First-principles data

r2SCAN run on AuCr2Se4 (space group Fd-3m) finished: heat capacity Cv at 50 K = 56.0 J/(mol K), heat capacity Cv at 100 K = 114.1 J/(mol K), heat capacity Cv at 200 K = 154.7 J/(mol K), heat capacity Cv at 298 K = 165.2 J/(mol K), heat capacity Cv at 600 K = 172.2 J/(mol K), heat capacity Cv at 1000 K = 173.6 J/(mol K)
r2SCAN run on K3Cu3As2 (space group R-3m) finished: heat capacity Cv at 50 K = 92.0 J/(mol K), heat capacity Cv at 100 K = 151.2 J/(mol K), heat capacity Cv at 200 K = 184.0 J/(mol K), heat capacity Cv at 298 K = 192.0 J/(mol K), heat capacity Cv at 600 K = 197.6 J/(mol K), heat capacity Cv at 1000 K = 199.2 J/(mol K)
r2SCAN run on TaPt2 (space group Cmcm) finished: heat capacity Cv at 50 K = 34.2 J/(mol K), heat capacity Cv at 100 K = 59.1 J/(mol K), heat capacity Cv at 200 K = 70.2 J/(mol K), heat capacity Cv at 298 K = 72.6 J/(mol K), heat capacity Cv at 600 K = 74.4 J/(mol K), heat capacity Cv at 1000 K = 74.7 J/(mol K)
r2SCAN run on beryllium monoxide (BeO) (space group P42/mnm) finished: heat capacity Cv at 50 K = 0.4 J/(mol K), heat capacity Cv at 100 K = 3.0 J/(mol K), heat capacity Cv at 200 K = 14.6 J/(mol K), heat capacity Cv at 298 K = 25.4 J/(mol K), heat capacity Cv at 600 K = 41.0 J/(mol K), heat capacity Cv at 1000 K = 46.4 J/(mol K); vs experimental value: BeO (alpha, P63mc): heat capacity 25.56 J/(mol K) (298.15 K)
r2SCAN run on Ba3Zr2TiO9 (space group P-3m1) finished: heat capacity Cv at 50 K = 61 J/(mol K), heat capacity Cv at 100 K = 153 J/(mol K), heat capacity Cv at 200 K = 262 J/(mol K), heat capacity Cv at 298 K = 310 J/(mol K), heat capacity Cv at 600 K = 356 J/(mol K), heat capacity Cv at 1000 K = 368 J/(mol K)
r2SCAN run on NdAlO3 (space group R-3c) finished: heat capacity Cv at 50 K = 12.5 J/(mol K), heat capacity Cv at 100 K = 33.0 J/(mol K), heat capacity Cv at 200 K = 70.0 J/(mol K), heat capacity Cv at 298 K = 91.5 J/(mol K), heat capacity Cv at 600 K = 114.5 J/(mol K), heat capacity Cv at 1000 K = 121.0 J/(mol K)
r2SCAN+U run on Sr2HfMoO6 (space group P21/c) finished: heat capacity Cv at 50 K = 39 J/(mol K), heat capacity Cv at 100 K = 98 J/(mol K), heat capacity Cv at 200 K = 169 J/(mol K), heat capacity Cv at 298 K = 202 J/(mol K), heat capacity Cv at 600 K = 235 J/(mol K), heat capacity Cv at 1000 K = 244 J/(mol K)
r2SCAN+rVV10 run on In2Se5 (space group Cc) finished: heat capacity Cv at 50 K = 76.3 J/(mol K), heat capacity Cv at 100 K = 127.4 J/(mol K), heat capacity Cv at 200 K = 159.6 J/(mol K), heat capacity Cv at 298 K = 167.3 J/(mol K), heat capacity Cv at 600 K = 172.9 J/(mol K), heat capacity Cv at 1000 K = 173.6 J/(mol K)
r2SCAN+rVV10 run on Ca4Te2SeS (space group P2/m) finished: heat capacity Cv at 50 K = 63.2 J/(mol K), heat capacity Cv at 100 K = 136.0 J/(mol K), heat capacity Cv at 200 K = 180.0 J/(mol K), heat capacity Cv at 298 K = 190.4 J/(mol K), heat capacity Cv at 600 K = 196.8 J/(mol K), heat capacity Cv at 1000 K = 198.4 J/(mol K)
r2SCAN run on CaIn2P2 (space group P63/mmc) finished: heat capacity Cv at 50 K = 35.5 J/(mol K), heat capacity Cv at 100 K = 74.0 J/(mol K), heat capacity Cv at 200 K = 106.5 J/(mol K), heat capacity Cv at 298 K = 115.5 J/(mol K), heat capacity Cv at 600 K = 122.5 J/(mol K), heat capacity Cv at 1000 K = 124.0 J/(mol K)
r2SCAN run on ordered CoGa0.5Al0.5 (space group Fm-3m) finished: heat capacity Cv at 50 K = 5.2 J/(mol K), heat capacity Cv at 100 K = 21.6 J/(mol K), heat capacity Cv at 200 K = 38.8 J/(mol K), heat capacity Cv at 298 K = 44.4 J/(mol K), heat capacity Cv at 600 K = 48.4 J/(mol K), heat capacity Cv at 1000 K = 49.4 J/(mol K)
r2SCAN run on trirutile-type magnesium ditantalate (MgTa2O6) finished: heat capacity Cv at 50 K = 23.4 J/(mol K), heat capacity Cv at 100 K = 62.1 J/(mol K), heat capacity Cv at 200 K = 129.6 J/(mol K), heat capacity Cv at 298 K = 166.5 J/(mol K), heat capacity Cv at 600 K = 206.1 J/(mol K), heat capacity Cv at 1000 K = 217.8 J/(mol K)
r2SCAN+rVV10 run on YTe2 (space group P4/nmm) finished: heat capacity Cv at 50 K = 39.3 J/(mol K), heat capacity Cv at 100 K = 61.8 J/(mol K), heat capacity Cv at 200 K = 71.1 J/(mol K), heat capacity Cv at 298 K = 73.2 J/(mol K), heat capacity Cv at 600 K = 74.4 J/(mol K), heat capacity Cv at 1000 K = 74.7 J/(mol K)
r2SCAN+U run on Mg5Ni3O8 (space group R-3m) finished: heat capacity Cv at 50 K = 13 J/(mol K), heat capacity Cv at 100 K = 82 J/(mol K), heat capacity Cv at 200 K = 229 J/(mol K), heat capacity Cv at 298 K = 302 J/(mol K), heat capacity Cv at 600 K = 371 J/(mol K), heat capacity Cv at 1000 K = 389 J/(mol K)
r2SCAN run on marcasite-type osmium diantimonide (OsSb2) finished: heat capacity Cv at 50 K = 21.3 J/(mol K), heat capacity Cv at 100 K = 49.8 J/(mol K), heat capacity Cv at 200 K = 66.9 J/(mol K), heat capacity Cv at 298 K = 71.1 J/(mol K), heat capacity Cv at 600 K = 73.8 J/(mol K), heat capacity Cv at 1000 K = 74.4 J/(mol K)
r2SCAN run on bismuth(III) selenite (Bi2(SeO3)3) (space group P21/c) finished: heat capacity Cv at 50 K = 77 J/(mol K), heat capacity Cv at 100 K = 150 J/(mol K), heat capacity Cv at 200 K = 230 J/(mol K), heat capacity Cv at 298 K = 274 J/(mol K), heat capacity Cv at 600 K = 325 J/(mol K), heat capacity Cv at 1000 K = 340 J/(mol K)
r2SCAN+rVV10 run on potassium lanthanum sulfide (KLaS2) (space group R-3m) finished: heat capacity Cv at 50 K = 30.0 J/(mol K), heat capacity Cv at 100 K = 65.6 J/(mol K), heat capacity Cv at 200 K = 88.8 J/(mol K), heat capacity Cv at 298 K = 94.4 J/(mol K), heat capacity Cv at 600 K = 98.4 J/(mol K), heat capacity Cv at 1000 K = 99.2 J/(mol K)
r2SCAN+U run on CaMnSi2O6 (space group C2/c) finished: heat capacity Cv at 50 K = 19 J/(mol K), heat capacity Cv at 100 K = 65 J/(mol K), heat capacity Cv at 200 K = 132 J/(mol K), heat capacity Cv at 298 K = 170 J/(mol K), heat capacity Cv at 600 K = 220 J/(mol K), heat capacity Cv at 1000 K = 238 J/(mol K)
r2SCAN run on CsAs3O8 (space group C2/c) finished: heat capacity Cv at 50 K = 41 J/(mol K), heat capacity Cv at 100 K = 85 J/(mol K), heat capacity Cv at 200 K = 161 J/(mol K), heat capacity Cv at 298 K = 210 J/(mol K), heat capacity Cv at 600 K = 269 J/(mol K), heat capacity Cv at 1000 K = 288 J/(mol K)
r2SCAN run on NaLuSiO4 (space group Pnma) finished: heat capacity Cv at 50 K = 18.2 J/(mol K), heat capacity Cv at 100 K = 53.2 J/(mol K), heat capacity Cv at 200 K = 100.1 J/(mol K), heat capacity Cv at 298 K = 125.3 J/(mol K), heat capacity Cv at 600 K = 157.5 J/(mol K), heat capacity Cv at 1000 K = 168.0 J/(mol K)
r2SCAN run on K3GeO3(NH2) (space group P-1) finished: heat capacity Cv at 50 K = 47 J/(mol K), heat capacity Cv at 100 K = 101 J/(mol K), heat capacity Cv at 200 K = 150 J/(mol K), heat capacity Cv at 298 K = 176 J/(mol K), heat capacity Cv at 600 K = 211 J/(mol K), heat capacity Cv at 1000 K = 226 J/(mol K)
r2SCAN+rVV10 run on niobium oxydibromide (NbOBr2) (space group C2) finished: heat capacity Cv at 50 K = 27.6 J/(mol K), heat capacity Cv at 100 K = 57.2 J/(mol K), heat capacity Cv at 200 K = 80.8 J/(mol K), heat capacity Cv at 298 K = 88.8 J/(mol K), heat capacity Cv at 600 K = 96.4 J/(mol K), heat capacity Cv at 1000 K = 98.4 J/(mol K)
r2SCAN+rVV10 run on CuS2F (space group C2221) finished: heat capacity Cv at 50 K = 21.6 J/(mol K), heat capacity Cv at 100 K = 50.0 J/(mol K), heat capacity Cv at 200 K = 77.2 J/(mol K), heat capacity Cv at 298 K = 87.2 J/(mol K), heat capacity Cv at 600 K = 96.0 J/(mol K), heat capacity Cv at 1000 K = 98.4 J/(mol K)
r2SCAN run on SrTi(PO4)2 (space group C2/c) finished: heat capacity Cv at 50 K = 31 J/(mol K), heat capacity Cv at 100 K = 82 J/(mol K), heat capacity Cv at 200 K = 154 J/(mol K), heat capacity Cv at 298 K = 197 J/(mol K), heat capacity Cv at 600 K = 259 J/(mol K), heat capacity Cv at 1000 K = 283 J/(mol K)
r2SCAN run on TiW3 (space group Fm-3m) finished: heat capacity Cv at 50 K = 22.8 J/(mol K), heat capacity Cv at 100 K = 59.6 J/(mol K), heat capacity Cv at 200 K = 86.0 J/(mol K), heat capacity Cv at 298 K = 93.2 J/(mol K), heat capacity Cv at 600 K = 98.0 J/(mol K), heat capacity Cv at 1000 K = 99.2 J/(mol K)
r2SCAN run on Ti2NbC (space group C2/m) finished: heat capacity Cv at 50 K = 13.6 J/(mol K), heat capacity Cv at 100 K = 37.6 J/(mol K), heat capacity Cv at 200 K = 66.4 J/(mol K), heat capacity Cv at 298 K = 80.0 J/(mol K), heat capacity Cv at 600 K = 93.6 J/(mol K), heat capacity Cv at 1000 K = 97.6 J/(mol K)
r2SCAN+rVV10 run on C10H12S4 (space group P-1) finished: heat capacity Cv at 50 K = 65 J/(mol K), heat capacity Cv at 100 K = 127 J/(mol K), heat capacity Cv at 200 K = 211 J/(mol K), heat capacity Cv at 298 K = 273 J/(mol K), heat capacity Cv at 600 K = 411 J/(mol K), heat capacity Cv at 1000 K = 507 J/(mol K)
r2SCAN+U run on nickel(II) metaphosphate (NiP2O6) (space group C2/c) finished: heat capacity Cv at 50 K = 18.0 J/(mol K), heat capacity Cv at 100 K = 54.0 J/(mol K), heat capacity Cv at 200 K = 108.0 J/(mol K), heat capacity Cv at 298 K = 141.3 J/(mol K), heat capacity Cv at 600 K = 189.9 J/(mol K), heat capacity Cv at 1000 K = 209.7 J/(mol K)
r2SCAN run on Sr2ZnSi2O7 (space group P-421m) finished: heat capacity Cv at 50 K = 41 J/(mol K), heat capacity Cv at 100 K = 100 J/(mol K), heat capacity Cv at 200 K = 172 J/(mol K), heat capacity Cv at 298 K = 214 J/(mol K), heat capacity Cv at 600 K = 268 J/(mol K), heat capacity Cv at 1000 K = 287 J/(mol K)
r2SCAN+rVV10 run on rhombohedral CsGeBr3 (space group R3m) finished: heat capacity Cv at 50 K = 82.0 J/(mol K), heat capacity Cv at 100 K = 108.0 J/(mol K), heat capacity Cv at 200 K = 119.5 J/(mol K), heat capacity Cv at 298 K = 122.5 J/(mol K), heat capacity Cv at 600 K = 124.0 J/(mol K), heat capacity Cv at 1000 K = 124.5 J/(mol K)
r2SCAN run on Ta5Ga3 (space group I4/mcm) finished: heat capacity Cv at 50 K = 62.4 J/(mol K), heat capacity Cv at 100 K = 132.8 J/(mol K), heat capacity Cv at 200 K = 177.6 J/(mol K), heat capacity Cv at 298 K = 188.8 J/(mol K), heat capacity Cv at 600 K = 196.8 J/(mol K), heat capacity Cv at 1000 K = 198.4 J/(mol K)
r2SCAN+U run on Sr3InCrO6 (space group R-3c) finished: heat capacity Cv at 50 K = 36 J/(mol K), heat capacity Cv at 100 K = 103 J/(mol K), heat capacity Cv at 200 K = 189 J/(mol K), heat capacity Cv at 298 K = 227 J/(mol K), heat capacity Cv at 600 K = 261 J/(mol K), heat capacity Cv at 1000 K = 270 J/(mol K)